Calculated properties

Task: estimate the MS1 result for cubic CsORb (space group F4̄3m).
Answer: reciprocal of the direction-averaged inverse hole effective mass 2.897 m_e

Task: estimate the DFT (LDA) result for trigonal CaO₃Zn₂ (space group P3m1) (at 12 GPa) (remark: doubtful).
Answer: reciprocal of the direction-averaged inverse hole effective mass 1.145 m_e